At the DFT (PBEsol) level, Ni9AuSn2 (P4/mmm) shows an aggregate shear-wave velocity VS of 2.636 km s⁻¹ and a Debye temperature ΘD from the average sound velocity of 381.0 K. At the DFT (PBEsol) level, MnCoFe2Al8 (P4/mmm) (1 + 1 superlattice) shows an aggregate shear-wave velocity VS of 4.504 km s⁻¹ and a Debye temperature ΘD from the average sound velocity of 638.3 K. At the PET-OMat-S (machine-learned potential) level, Ti8Mn2Co3Rh3 (I4/mmm) shows an aggregate shear-wave velocity VS of 2.816 km s⁻¹ and a Debye temperature ΘD from the average sound velocity of 391.7 K. At the MACE-MPA-0 (machine-learned potential) level, In3Sn2PbSb3 (R3) shows an aggregate shear-wave velocity VS of 1.289 km s⁻¹ and a Debye temperature ΘD from the average sound velocity of 137.2 K. According to PET-MAD-S 1.6 (machine-learned potential), MgCdHf2Pt3 (Pm) has an aggregate shear-wave velocity VS of 1.766 km s⁻¹ and a Debye temperature ΘD from the average sound velocity of 222.4 K. According to DFT (PBEsol), WMoRu2 (Pmmm) has an aggregate shear-wave velocity VS of 3.132 km s⁻¹ and a Debye temperature ΘD from the average sound velocity of 428.2 K. At the DFT (PBEsol) level, Zr3V3SiAs2 (P-62m) shows an aggregate shear-wave velocity VS of 3.615 km s⁻¹ and a Debye temperature ΘD from the average sound velocity of 474.2 K.